1. tetragonal Ca2PdSn8 (space group P4/mmm, tetragonal): r2SCAN calculated fundamental gap including spin–orbit effects 0.00 eV
2. Hf2TiNi2Pd2As4 (space group Pm): r2SCAN calculated fundamental gap including spin–orbit effects 0.00 eV
3. orthorhombic NbPdTe5 (space group Pnma, orthorhombic): HSE06 calculated fundamental gap including spin–orbit effects 0.00 eV
4. Y0.75La0.25VO4 (space group I41/amd, tetragonal), random-alloy phase: HSE06 calculated fundamental gap including spin–orbit effects 4.50 eV, calculated bowing parameter b of the energy gap 0.11 eV
5. orthorhombic BaVTe3 (space group Cmc21, orthorhombic): r²SCAN+rVV10 calculated fundamental gap including spin–orbit effects 0.00 eV
6. orthorhombic Cr2RhTe4 (space group Fdd2, orthorhombic): r2SCAN calculated fundamental gap including spin–orbit effects 0.00 eV
7. ZnGa0.25Al1.75O4 (space group Fd-3m, cubic), random-alloy phase: HSE06 calculated fundamental gap including spin–orbit effects 5.76 eV, calculated bowing parameter b of the energy gap 0.53 eV
8. monoclinic Li3U2HfS6 (space group C2/m, monoclinic): r2SCAN calculated fundamental gap including spin–orbit effects 0.00 eV
9. Cu2Cd0.25Mg0.75SiSe4 (space group Pmn21, orthorhombic), random-alloy phase: HSE06 calculated fundamental gap including spin–orbit effects 1.93 eV, calculated bowing parameter b of the energy gap 0.10 eV
10. Ca4Bi1.467As0.533O (space group I4/mmm, tetragonal), random-alloy phase: HSE06 calculated fundamental gap including spin–orbit effects 1.12 eV, calculated min. direct gap 1.82 eV, calculated bowing parameter b of the energy gap -0.02 eV, optical bowing coefficient including spin–orbit interaction 0.17 eV
11. orthorhombic Zr3NiIr2InGa2 (space group Amm2, orthorhombic): r2SCAN calculated fundamental gap including spin–orbit effects 0.00 eV
12. hexagonal Ca2SnBi2 (space group P63/mmc, hexagonal): HSE06 calculated fundamental gap including spin–orbit effects 0.00 eV